MgCdS₂ (space group R3m) was studied in r²SCAN, where its unit cell volume (hexagonal axes) equals 287.8 Å³ and its number of formula units Z equals 3.
GaScAl₂N₄ (space group Cm) was studied in r²SCAN+rVV10, where its volume of the unit cell equals 149.2 Å³ and its number of formula units Z equals 2.
Within r²SCAN, LiNbSO (space group C2/m) is found to have a unit cell volume of 421.7 Å³, a number of atoms in the cell of 32 and a volume per atom of 13.18 Å³.
Within r²SCAN+rVV10, BaLa2ZnS5 (space group I4/mcm) is found to have a unit-cell volume of 863.3 Å³, a number of atoms in the cell of 36 and a volume per atom of 23.98 Å³.